| Compound | Space group | Theory | Remark | Result |
|---|---|---|---|---|
| ordered Mg0.5Zn0.5S | Cm | r2SCAN | signs depend on the cell's orientation | second-harmonic coefficient (d31) -2.57 pm/V; second-harmonic coefficient (d11) -2.37 pm/V; second-harmonic coefficient (d12) 2.25 pm/V; second-harmonic coefficient (d33) 0.87 pm/V; second-harmonic coefficient (d32) 0.74 pm/V; second-harmonic coefficient (d13) -0.21 pm/V |
| TaRuAs | F-43m | r2SCAN | signs depend on the cell's orientation | second-harmonic coefficient (d14) -33.2 pm/V |
| Ca2WO5 | C2 | r2SCAN | signs depend on the cell's orientation | second-harmonic coefficient (d22) 2.19 pm/V; second-harmonic coefficient (d16) -1.48 pm/V; second-harmonic coefficient (d23) -1.46 pm/V; second-harmonic coefficient (d14) 0.25 pm/V |
| RbAu(IO3)4 | C2 | r2SCAN | signs depend on the cell's orientation | second-harmonic coefficient (d23) 7.68 pm/V; second-harmonic coefficient (d16) 6.73 pm/V; second-harmonic coefficient (d22) 4.56 pm/V; second-harmonic coefficient (d14) -2.19 pm/V |
| Sr2CaWN4 | Pmn2_1 | r2SCAN | signs depend on the cell's orientation | second-harmonic coefficient (d33) -7.65 pm/V; second-harmonic coefficient (d31) 4.94 pm/V; second-harmonic coefficient (d32) 4.57 pm/V |
| Ba2Cu2O5 | Pna2_1 | r2SCAN | signs depend on the cell's orientation | second-harmonic coefficient (d33) -34.6 pm/V; second-harmonic coefficient (d32) -0.49 pm/V; second-harmonic coefficient (d31) 0.38 pm/V |
| Ba3ZnB5O10(PO4) | Pmn21 | r2SCAN | signs depend on the cell's orientation | second-harmonic coefficient (d31) 1.04 pm/V; second-harmonic coefficient (d33) -0.47 pm/V; second-harmonic coefficient (d32) -0.42 pm/V |
| SiO2 | I-42d | r2SCAN | signs depend on the cell's orientation | second-harmonic coefficient (d14) 0.42 pm/V |
| GeAs4S8 | F-43m | r2SCAN | signs depend on the cell's orientation | second-harmonic coefficient (d14) -18.9 pm/V |
| CaSnO2S | P4mm | r2SCAN | signs depend on the cell's orientation | second-harmonic coefficient (d33) -14.3 pm/V; second-harmonic coefficient (d31) -6.13 pm/V |
| SrSn3Se4 | Pm | r2SCAN | signs depend on the cell's orientation | second-harmonic coefficient (d11) 90.1 pm/V; second-harmonic coefficient (d12) 64.2 pm/V; second-harmonic coefficient (d13) 48.6 pm/V; second-harmonic coefficient (d32) 16.5 pm/V; second-harmonic coefficient (d33) -7.10 pm/V; second-harmonic coefficient (d31) -1.54 pm/V |
| Al5P3S3 | Pmm2 | r2SCAN | signs depend on the cell's orientation | second-harmonic coefficient (d32) -10.6 pm/V; second-harmonic coefficient (d31) 9.88 pm/V; second-harmonic coefficient (d33) 3.07 pm/V |
| fresnoite (Ba2TiSi2O8) | - | r2SCAN | signs depend on the cell's orientation | second-harmonic coefficient (d31) -3.15 pm/V; second-harmonic coefficient (d33) 1.20 pm/V |
| Cu4HfS4 | I-42m | r2SCAN | signs depend on the cell's orientation | second-harmonic coefficient (d14) -51.5 pm/V |
| LN-type ZnTiO3 | - | r2SCAN | signs depend on the cell's orientation | second-harmonic coefficient (d33) -25.6 pm/V; second-harmonic coefficient (d31) -0.22 pm/V; second-harmonic coefficient (d22) 0.22 pm/V |
| SnGe3Se4 | Pm | r2SCAN | signs depend on the cell's orientation | second-harmonic coefficient (d12) 69.1 pm/V; second-harmonic coefficient (d11) 44.2 pm/V; second-harmonic coefficient (d33) -19.7 pm/V; second-harmonic coefficient (d31) -17.0 pm/V; second-harmonic coefficient (d32) -1.71 pm/V; second-harmonic coefficient (d13) 1.56 pm/V |